| formula | space group | functional | bulk elastic modulus [GPa] | experimental value |
|---|---|---|---|---|
| Cd1 Cl1 O15 Rb4 V5 | P4 | r2SCAN | 39 | - |
| ordered Mg0.75Cd0.25Se | Cm | PBEsol | 49 | - |
| In2 Ir2 Mg1 Nb3 Ni1 | Amm2 | PBEsol | 183 | - |
| Cu2 In5 Sc4 | P2/m | r2SCAN | 76 | - |
| Mn1 Na1 O4 Rb2 | P2_1/m | r2SCAN+U | 35 | - |
| Ag4 Au1 | C2/m | r2SCAN | 112 | - |
| Ni7(TeO3)6Cl2 | R-3 | r2SCAN+U | 55 | - |
| BaHfSb2 | R-3m | PBEsol | 55 | - |
| Au2 Ba1 Y1 | P4/mmm | r2SCAN | 57 | - |
| Nb8 Ta1 Ti2 | C2/m | r2SCAN | 161 | - |
| Au2 Fr1 K1 Te2 | P-3m1 | PBEsol | 32 | - |
| Cr2 Li1 Nb1 O8 V1 | Cc | r2SCAN+U | 112 | - |
| Al1 La2 Zn1 | Pmm2 | r2SCAN | 42 | - |
| CuV2O6 (copper metavanadate) | P-1 | r2SCAN+U | 43 | - |
| ordered Sn0.2Si0.8C | R3m | PBEsol | 198 | - |
| V2O5 | P1 | r2SCAN+rVV10 | 44 | V2O5 (Pmmn): bulk modulus = 50 GPa |